{"formula": "Cu1 Ga2 Ir4 Mn1", "sg": "P4/mmm", "xc": "PBEsol", "volume of the unit cell [Å³]": 106.7, "number of formula units Z": 1, "volume per atom [Å³]": 13.34}
{"formula": "As2 Cd1", "sg": "Pna21", "xc": "rSCAN", "unit-cell volume [Å³]": 330.3, "number of atoms in the cell": 12, "volume per atom [Å³]": 27.53}
{"formula": "Al1 Pb3 Zr5", "sg": "P63/mcm", "xc": "r2SCAN", "unit cell volume [Å³]": 400.9, "number of formula units Z": 2, "volume per atom [Å³]": 22.27}
{"formula": "Au1 Hf4 N2 P1", "sg": "P-6m2", "xc": "r2SCAN", "unit cell volume (Z = 1) [Å³]": 121.7, "volume per atom [Å³]": 15.21}